First-principles data

orthorhombic YPt2Al5 (space group Immm) by DFT-r2SCAN => field gradient Vzz (Y) 11.2 ×10²¹ V/m², field gradient's asymmetry (Y) 0.22
tetragonal ZrFe2Si2 (space group I4/mmm) by DFT-r2SCAN => field gradient Vzz (Zr) 1.02 ×10²¹ V/m², field gradient's asymmetry (Zr) 0.00, quadrupole coupling size (Zr) 4.33 MHz, highest NQR line (Zr) 1.30 MHz, field gradient Vzz (Fe) 1.48 ×10²¹ V/m², field gradient's asymmetry (Fe) 0.00
rhombohedral actinium oxyfluoride (AcOF) (space group R-3m) by DFT-r2SCAN => field gradient Vzz (Ac) 3.19 ×10²¹ V/m², field gradient's asymmetry (Ac) 0.00, field gradient Vzz (O) -0.24 ×10²¹ V/m², field gradient's asymmetry (O) 0.00, quadrupole coupling size (O) 0.151 MHz, highest NQR line (O) 0.045 MHz
rhombohedral AgAu6 (space group R-3) by DFT-r2SCAN => field gradient Vzz (Ag) 2.52 ×10²¹ V/m², field gradient's asymmetry (Ag) 0.00
monoclinic Pd4B (space group C2/c) by DFT-r2SCAN => field gradient Vzz (B) 0.10 ×10²¹ V/m², field gradient's asymmetry (B) 0.76, quadrupole coupling size (B) 0.101 MHz, highest NQR line (B) 0.055 MHz
Li4Np3VSe8 (space group R-3m) by DFT-r2SCAN => field gradient Vzz (V) -1.17 ×10²¹ V/m², field gradient's asymmetry (V) 0.00, quadrupole coupling size (V) 1.47 MHz, highest NQR line (V) 0.315 MHz
monoclinic SrCe5P6 (space group C2/m) by r²SCAN+rVV10 => field gradient Vzz (Sr) -0.16 ×10²¹ V/m², field gradient's asymmetry (Sr) 0.90, quadrupole coupling size (Sr) 1.15 MHz, highest NQR line (Sr) 0.179 MHz
tetragonal Mg6ZnCrO8 (space group P4/mmm) by r²SCAN+U => field gradient Vzz (Zn) -0.29 ×10²¹ V/m², field gradient's asymmetry (Zn) 0.00, quadrupole coupling size (Zn) 0.869 MHz, highest NQR line (Zn) 0.261 MHz, field gradient Vzz (Cr) 2.69 ×10²¹ V/m², field gradient's asymmetry (Cr) 0.00
BaYNiO4 (space group I4mm) by r²SCAN+U => field gradient Vzz (Ni) 2.86 ×10²¹ V/m², field gradient's asymmetry (Ni) 0.00, quadrupole coupling size (Ni) 11.2 MHz, highest NQR line (Ni) 5.61 MHz
hexagonal cobalt ditelluride (CoTe2) (space group P6_3mc) by r²SCAN+rVV10 => field gradient Vzz (Co) 1.40 ×10²¹ V/m², field gradient's asymmetry (Co) 0.04, quadrupole coupling size (Co) 14.2 MHz, highest NQR line (Co) 3.05 MHz
hexagonal Hf4GaPN2 (space group P-6m2) by DFT-r2SCAN => field gradient Vzz (N) -0.20 ×10²¹ V/m², field gradient's asymmetry (N) 0.00, quadrupole coupling size (N) 0.100 MHz, highest NQR line (N) 0.075 MHz
LaAg4Al (space group F-43m) by DFT-r2SCAN => field gradient Vzz (La) 0.00 ×10²¹ V/m², field gradient Vzz (Ag) -9.32 ×10²¹ V/m², field gradient's asymmetry (Ag) 0.00, field gradient Vzz (Al) 0.00 ×10²¹ V/m²
rhombohedral CdGa4As4Se (space group R3m) by DFT-r2SCAN => field gradient Vzz (Cd) -9.91 ×10²¹ V/m², field gradient's asymmetry (Cd) 0.00, field gradient Vzz (Se) 17.1 ×10²¹ V/m², field gradient's asymmetry (Se) 0.00
orthorhombic V3PdN (space group Cmcm) by DFT-r2SCAN => field gradient Vzz (N) 0.89 ×10²¹ V/m², field gradient's asymmetry (N) 0.23, quadrupole coupling size (N) 0.441 MHz, highest NQR line (N) 0.356 MHz
CrFe3 (space group Pm-3n) by DFT-r2SCAN => field gradient Vzz (Cr) 0.00 ×10²¹ V/m², field gradient Vzz (Fe) -4.60 ×10²¹ V/m², field gradient's asymmetry (Fe) 0.00
KGaOS (space group Pmc21) by DFT-r2SCAN => field gradient Vzz (S) -11.1 ×10²¹ V/m², field gradient's asymmetry (S) 0.73, quadrupole coupling size (S) 18.7 MHz, highest NQR line (S) 10.1 MHz
monoclinic Na2Cu(CO3)(PO4) (space group P2_1/m) by DFT-r2SCAN => field gradient Vzz (Na) 0.87 ×10²¹ V/m², field gradient's asymmetry (Na) 0.96, quadrupole coupling size (Na) 2.20 MHz, highest NQR line (Na) 1.26 MHz, field gradient Vzz (Cu) 4.21 ×10²¹ V/m², field gradient's asymmetry (Cu) 0.48
orthorhombic CaMg6Al (space group Amm2) by DFT-r2SCAN => field gradient Vzz (Ca) 1.51 ×10²¹ V/m², field gradient's asymmetry (Ca) 0.48, quadrupole coupling size (Ca) 1.49 MHz, highest NQR line (Ca) 0.312 MHz, field gradient Vzz (Al) -1.95 ×10²¹ V/m², field gradient's asymmetry (Al) 0.51
CsTlBeBr4 (space group P21/m) by r²SCAN+rVV10 => field gradient Vzz (Be) 0.077 ×10²¹ V/m², field gradient's asymmetry (Be) 0.09, quadrupole coupling size (Be) 0.098 MHz, highest NQR line (Be) 0.049 MHz
BaAlF6 (space group R-3m) by DFT-r2SCAN => field gradient Vzz (Ba) 5.59 ×10²¹ V/m², field gradient's asymmetry (Ba) 0.00, quadrupole coupling size (Ba) 31.9 MHz, highest NQR line (Ba) 15.9 MHz, field gradient Vzz (Al) -0.39 ×10²¹ V/m², field gradient's asymmetry (Al) 0.00
tetragonal CaPtCuSi2 (space group I-4m2) by DFT-r2SCAN => field gradient Vzz (Ca) -0.32 ×10²¹ V/m², field gradient's asymmetry (Ca) 0.00, quadrupole coupling size (Ca) 0.320 MHz, highest NQR line (Ca) 0.069 MHz, field gradient Vzz (Cu) 0.81 ×10²¹ V/m², field gradient's asymmetry (Cu) 0.00
Y2Ag3Al5 (space group Ibam) by DFT-r2SCAN => field gradient Vzz (Y) 4.15 ×10²¹ V/m², field gradient's asymmetry (Y) 0.18
orthorhombic CaPd2As (space group Pnma) by DFT-r2SCAN => field gradient Vzz (Ca) 1.18 ×10²¹ V/m², field gradient's asymmetry (Ca) 0.61, quadrupole coupling size (Ca) 1.17 MHz, highest NQR line (Ca) 0.240 MHz, field gradient Vzz (As) 7.34 ×10²¹ V/m², field gradient's asymmetry (As) 0.99
tetragonal Ba3MnTa4O15 (space group P4/mbm) by r²SCAN+U => field gradient Vzz (Mn) 2.59 ×10²¹ V/m², field gradient's asymmetry (Mn) 0.05, quadrupole coupling size (Mn) 20.7 MHz, highest NQR line (Mn) 6.20 MHz, field gradient Vzz (Ta) 6.19 ×10²¹ V/m², field gradient's asymmetry (Ta) 0.49
orthorhombic CdFeSnO4 (space group Imma) by r²SCAN+U => field gradient Vzz (Cd) 1.81 ×10²¹ V/m², field gradient's asymmetry (Cd) 0.58, field gradient Vzz (Fe) 16.9 ×10²¹ V/m², field gradient's asymmetry (Fe) 0.42, field gradient Vzz (Sn) -8.89 ×10²¹ V/m², field gradient's asymmetry (Sn) 0.92
trigonal FeTiSbO6 (space group P-31c) by r²SCAN+U => field gradient Vzz (Sb) 3.99 ×10²¹ V/m², field gradient's asymmetry (Sb) 0.00, quadrupole coupling size (Sb) 52.3 MHz, highest NQR line (Sb) 15.7 MHz, field gradient Vzz (O) 7.79 ×10²¹ V/m², field gradient's asymmetry (O) 0.93
rhombohedral Ba2Mg6ZnAl (space group R-3m) by DFT-r2SCAN => field gradient Vzz (Al) -0.24 ×10²¹ V/m², field gradient's asymmetry (Al) 0.00, quadrupole coupling size (Al) 0.842 MHz, highest NQR line (Al) 0.253 MHz
Rb2AcReN4 (space group Pmn21) by DFT-r2SCAN => field gradient Vzz (Rb) 8.30 ×10²¹ V/m², field gradient's asymmetry (Rb) 0.94, quadrupole coupling size (Rb) 26.8 MHz, highest NQR line (Rb) 15.3 MHz, field gradient Vzz (Ac) 13.2 ×10²¹ V/m², field gradient's asymmetry (Ac) 0.45
tetragonal YMg4Ag2 (space group P4_2/mnm) by DFT-r2SCAN => field gradient Vzz (Ag) -1.52 ×10²¹ V/m², field gradient's asymmetry (Ag) 0.23
orthorhombic TaMnRuPt (space group Pmmm) by DFT-r2SCAN => field gradient Vzz (Ta) 5.03 ×10²¹ V/m², quadrupole coupling size (Ta) 385 MHz, highest NQR line (Ta) 81.4 MHz, field gradient Vzz (Mn) 0.49 ×10²¹ V/m²
hexagonal Mg3IrPt2In3 (space group P-62m) by DFT-r2SCAN => field gradient Vzz (Mg) -0.48 ×10²¹ V/m², field gradient's asymmetry (Mg) 0.33, quadrupole coupling size (Mg) 2.30 MHz, highest NQR line (Mg) 0.675 MHz, field gradient Vzz (In) -11.1 ×10²¹ V/m², field gradient's asymmetry (In) 0.33
tetragonal TlInF2 (space group P4mm) by r²SCAN+rVV10 => field gradient Vzz (F) -3.75 ×10²¹ V/m², field gradient's asymmetry (F) 0.97